{"compound": "IrMg3Y", "space_group": "P21/m, #11", "method": "DFT (r2SCAN)", "DOS at the Fermi level [per eV per atom]": 0.57}
{"compound": "CsYbInTe3", "space_group": "Cmcm", "method": "r2SCAN+rVV10", "DOS at the Fermi level [per eV per atom]": 0.56}
{"compound": "RuCo2Sc8", "space_group": "C2/m, #12", "method": "DFT (r2SCAN)", "DOS at the Fermi level [per eV per atom]": 0.88}
{"compound": "SnGa2ZnBa", "space_group": "Imm2, #44", "method": "DFT (r2SCAN)", "DOS at the Fermi level [per eV per atom]": 0.25}
{"compound": "Zn11RuLa", "space_group": "C2/m, #12", "method": "DFT (r2SCAN)", "DOS at the Fermi level [per eV per atom]": 0.36}
{"compound": "SnIn2Pt9", "space_group": "P4/mmm, #123", "method": "DFT (r2SCAN)", "DOS at the Fermi level [per eV per atom]": 0.65}
{"compound": "Cu3Au-type Pt3Mn", "method": "DFT (r2SCAN)", "DOS at the Fermi level [per eV per atom]": 0.72}
{"compound": "YAu2InGa", "space_group": "P4/nmm", "method": "DFT (r2SCAN)", "DOS at the Fermi level [per eV per atom]": 0.45}
{"compound": "La6Ni2Ge", "space_group": "Immm", "method": "DFT (r2SCAN)", "DOS at the Fermi level [per eV per atom]": 0.89}
{"compound": "Ga3Pt4TiSr2", "space_group": "P-4m2, #115", "method": "DFT (r2SCAN)", "DOS at the Fermi level [per eV per atom]": 0.42}
{"compound": "AgRhY2C", "space_group": "P4/mmm, #123", "method": "DFT (r2SCAN)", "DOS at the Fermi level [per eV per atom]": 0.28}
{"compound": "CoDy5Sb2", "space_group": "Pnma, #62", "method": "r2SCAN+rVV10", "DOS at the Fermi level [per eV per atom]": 0.42}